* Cu2HgSiTe2Se2 in Fmm2: r2SCAN+rVV10 average QTAIM charge of Cu 0.32 e, average QTAIM charge of Hg 0.27 e, average QTAIM charge of Si 1.46 e, average QTAIM charge of Te -0.34 e, average QTAIM charge of Se -0.85 e